DFT results

moganite-type AlPO4 (space group P2/c) by DFT-r2SCAN -> root-mean-square displacement of Al along one axis at 298 K 0.088 angstrom, root-mean-square displacement of P along one axis at 298 K 0.087 angstrom, root-mean-square displacement of O along one axis at 298 K 0.116 angstrom
gadolinium scandium oxide GdScO3 (space group R-3) by DFT-r2SCAN -> root-mean-square displacement of Gd along one axis at 298 K 0.072 angstrom, root-mean-square displacement of Sc along one axis at 298 K 0.067 angstrom, root-mean-square displacement of O along one axis at 298 K 0.081 angstrom
Be3Cd4Si3O12Te (space group P-43n) by DFT-r2SCAN -> root-mean-square displacement of Cd along one axis at 298 K 0.096 angstrom, root-mean-square displacement of Be along one axis at 298 K 0.080 angstrom, root-mean-square displacement of Si along one axis at 298 K 0.068 angstrom, root-mean-square displacement of O along one axis at 298 K 0.090 angstrom, root-mean-square displacement of Te along one axis at 298 K 0.100 angstrom
Mn4OF6 (space group P42/nmc) by r2SCAN+U -> root-mean-square displacement of Mn along one axis at 298 K 0.088 angstrom, root-mean-square displacement of O along one axis at 298 K 0.084 angstrom, root-mean-square displacement of F along one axis at 298 K 0.109 angstrom